First-principles data

| Crystal | Symmetry | Functional | Range-separation parameter [Å⁻¹] |
|---|---|---|---|
| YAlTe$_{3}$ | #40 | a fit to the RPA's screening (on r²SCAN's bands) | 1.10 |
| Ca$_{3}$Tm$_{2}$Ge$_{3}$O$_{12}$ garnet | - | a fit to the RPA's screening (on r²SCAN's bands) | 1.40 |
| B$_{4}$O$_{3}$N$_{2}$ | #11 | a fit to the RPA's screening (on r²SCAN's bands) | 1.42 |
| Ga$_{2}$O$_{3}$ | #12 | a fit to the RPA's screening (on r²SCAN's bands) | 1.35 |
| SrGeO$_{3}$ | #2 | a fit to the RPA's screening (on r²SCAN's bands) | 1.36 |
| Be$_{3}$TeSe$_{2}$ | #36 | a fit to the RPA's screening (on r²SCAN's bands) | 1.25 |
| triclinic CaSi$_{2}$O$_{5}$ | - | a fit to the RPA's screening (on r²SCAN's bands) | 1.49 |
| In$_{3}$AsSe$_{3}$ | #8 | a fit to the RPA's screening (on r²SCAN's bands) | 1.15 |
| InAl2F9 | P321 | a fit to the RPA's screening (on r²SCAN's bands) | 1.47 |
| CaCd$_{7}$Te$_{8}$ | #216 | a fit to the RPA's screening (on r²SCAN's bands) | 1.11 |